Computed values

Au₂AgIn (I4/mmm, #139) / RPA@r2SCAN (remark: doubtful: it includes the strain energy of another functional's geometry) / ΔE_f: -0.1 eV per atom
HoFe₆Ga₆ (Immm, #71) / DFT-r2SCAN / ΔE_f: -0.3 eV per atom
YPu₃Te₄ (Cmmm, #65) / r2SCAN+rVV10 / ΔE_f: -1.5 eV per atom
Ni₂GaSe₃ (Cc, #9) / DFT-r2SCAN / ΔE_f: -0.4 eV per atom